DFT results

Formula	Space group	Case	Method	Remark	Result
In0.25Ga0.75Sb/In0.0625Ga0.9375Sb on In0.125Al0.875Sb(001)	-	-	HSE06 + spin-orbit coupling	-	conduction band offset Ec(In0.0625Ga0.9375Sb) − Ec(In0.25Ga0.75Sb) 0.0251 eV; valence band offset Ev(In0.25Ga0.75Sb) − Ev(In0.0625Ga0.9375Sb) -0.0240 eV; theoretical band gap Eg of In0.25Ga0.75Sb 0.323 eV; theoretical band gap Eg of In0.0625Ga0.9375Sb 0.324 eV
Ba3SrNb2O9	P63/mmc	-	r2SCAN	-	m*_DOS (electrons) 3.4 m₀; CB effective density of states at room temperature 1.6e+20 per cm³; energy distance from the lowest conduction band to the next 0.00 eV; hole effective mass mp* 3.1 m₀; hole DOS effective mass 3.8 m₀; VB effective density of states at room temperature 1.8e+20 per cm³
tetragonal PtTiO4	I4_1md	free carriers (electrons)	HSE06 + spin-orbit coupling	-	Seebeck coefficient at room temperature and a carrier concentration of 1e+18 cm⁻³ -552 μV K⁻¹; Seebeck coefficient at room temperature and a carrier concentration of 1e+19 cm⁻³ -356 μV K⁻¹; Seebeck coefficient at room temperature and a carrier concentration of 1e+20 cm⁻³ -172 μV K⁻¹; Seebeck coefficient at room temperature and a carrier concentration of 1e+21 cm⁻³ -49 μV K⁻¹
GdVB4	Pbam	-	r2SCAN	metallic, and in good metals electrons carry most of the heat	Pugh's ratio B/G 1.06; longitudinal sound velocity vL 8.30 km s⁻¹; transverse acoustic velocity 5.37 km s⁻¹; mean sound velocity vm 5.89 km s⁻¹; characteristic Debye temperature Θ 809 K; κph,min 2.3 W/mK
tetragonal Ga2AlSb3	I-4m2	vacant antimony site, crystallographic site 2c, frac. coords. [0, 0.5, 0.25]	r2SCAN+rVV10 with HSE06 band edges	further charges may be stable	spectral width of the emission at room temperature (h⁺ capture, initial q = -3) 0.30 eV
ZnCl2	I-42d	electrons	r2SCAN + spin-orbit coupling	-	Seebeck coefficient at room temperature and a carrier concentration of 1e+18 cm⁻³ -388 μV K⁻¹; Seebeck coefficient at room temperature and a carrier concentration of 1e+19 cm⁻³ -199 μV K⁻¹; Seebeck coefficient at room temperature and a carrier concentration of 1e+20 cm⁻³ -62 μV K⁻¹
tetragonal Sr2Pt7ZnP3	I-4m2	-	r2SCAN	-	shear modulus μ 52.9 GPa; modulus of elasticity 142 GPa; transverse contraction ratio 0.35; mass per unit volume 12.5 g/cc; hydrostatic bulk modulus 152 GPa; universal anisotropy index A^U 0.30
rhombohedral ReCl3 (trirhenium nonachloride)	R-3m	-	LDA	-	theoretical band gap Eg 0.89 eV
C10H18CuN2O8	P21/c	-	r2SCAN+rVV10	-	heat of formation -0.49 eV/atom
tetragonal NaAlSe2	I4/mcm	-	r2SCAN	-	energy above hull (E_hull) 24 meV atom⁻¹; cohesive energy of the solid 3.64 eV/atom; mass per unit volume 3.73 g/cc
monoclinic KCoCrSe3	P2_1/m	-	r2SCAN	-	elastic stiffness constant C44 14.8 GPa; elastic stiffness constant C55 19.4 GPa; elastic stiffness constant C66 22.2 GPa; elastic stiffness constant C15 -0.4 GPa; elastic stiffness constant C25 -0.3 GPa; elastic stiffness constant C35 13.0 GPa
tetragonal Y2Mo3O12 (yttrium molybdate)	P-42_1m	carbon incorporated on the oxygen sublattice, 4e Wyckoff site, (x, y, z) = (0.37, 0.87, 0.69)	r2SCAN with HSE06 band edges	further charges may be stable	(1-/2-) defect level above the top of the valence band 4.28 eV; (1-/2-) defect level below the bottom of the conduction band 0.74 eV
triclinic Bi2Hg3TaF12	P-1	-	r2SCAN+rVV10	-	magnetization M 0.00 Bohr magnetons per atom
monoclinic AgPdSe3	C2/m	-	r2SCAN	-	Re(ε) at 633 nm -2.3; Im(ε) at 633 nm 14
orthorhombic AgBiCo2F8	Cmmm	-	r2SCAN+U	-	m*_DOS (electrons) 1.2 m₀; CB effective density of states at room temperature 3.1e+19 per cm³; separation between the lowest conduction band and the next one of the same spin 0.44 eV; hole effective mass mp* 5.1 m₀; hole DOS effective mass 13 m₀; VB effective density of states at room temperature 1.2e+21 per cm³
ZrFe4Al8	I4/mmm	neutral Zr-on-Fe antisite, 26-atom cell	r2SCAN	-	electronic density of states near the Fermi level (within about 0.4 eV) 0.466 states/eV per atom; near-EF spin polarization -21.22 %; net μ_spin per cell 10.21 μB; maximum atom-resolved spin moment 1.996 μB
triclinic C12H26Br2CaN6O8	P-1	-	r2SCAN+rVV10	-	compression modulus 18 GPa
Nb2Sn3S10	C2/m	sheet, 1 layer	r2SCAN+D3(BJ)	-	cleavage energy 0.32 J/m^2
orthorhombic RuAl2	Fddd	(001) biaxial strain, ε = -2%	PBEsol	-	lowest optical phonon frequency at Γ (imaginary shown as negative) 138.5 cm-1
2H-tungsten(IV) selenide	-	molybdenum incorporated on the tungsten sublattice	HSE06	shallow levels aren't counted	most favorable charge state for all EF from VBM to CBM 0 e
trigonal Ga4Te3Se	P3m1	under 6 GPa	rVV10	-	lowest optical phonon frequency at Γ (imaginary shown as negative) 30.95 cm-1
tetragonal Cr5MnSi2	P-4m2	-	r2SCAN	-	heat of formation -0.15 eV/atom
triclinic Mn2FeV3(PO4)6	P1	-	r2SCAN+U	-	mean atomic volume 12.2 Å3/atom
cubic zirconium(IV) pyrophosphate	Pa-3	-	r2SCAN	-	electron effective mass m* 1.30 m₀
orthorhombic Sr3Fe2B4C4AsP	Aea2	u: 5.6, double counting: fixed, bands: pbesol, kelvin: 600	PBEsol+DMFT at 600 K with U = 5.6 eV and a fixed double counting	-	relative DMFT spectral weight of the magnetic ions at the poorer gap edge (taken as 0 for no gap or a gap set by a wide band) 0.00 %
Ta2SiC	P63/mmc	-	LDA	-	mean atomic volume 13.4 Å3/atom
cubic ScAlRh2	Fm-3m	-	rev-vdW-DF2	-	lowest optical phonon frequency at Γ (imaginary shown as negative) 188.1 cm-1
rhombohedral La2Pd2Se	R-3m	-	r2SCAN+rVV10	-	shear modulus μ 24.0 GPa; modulus of elasticity 65.2 GPa; transverse contraction ratio 0.36; mass per unit volume 7.35 g/cc; hydrostatic bulk modulus 75.7 GPa; universal anisotropy index A^U 1.5
tetragonal Mg5Rh2ZnIn2	P4/mbm	-	r2SCAN	-	Re(ε) at 633 nm -12; Im(ε) at 633 nm 19
trigonal W2MoTe2Se4	P3m1	-	r2SCAN+rVV10 shifted to the HSE06 gap	-	theoretical absorption threshold measured from the band-gap energy 0.72 eV; E_onset (direct absorption, α = 10/μm) 1.75 eV; direct absorption coefficient at 589 nm 17 per μm; ideal solar conversion efficiency of a 0.5 micron thick PV cell without phonon-assisted absorption 13.5 %
orthorhombic SrCaMgSbP	Cmc2_1	(010) facet, Sr-terminated, with P beneath, from the bulk band edges	r2SCAN+rVV10	-	conduction band minimum below the vacuum level 1.35 eV
tetragonal ZrInSn	I4_1/amd	-	r2SCAN	-	heat of formation -0.37 eV/atom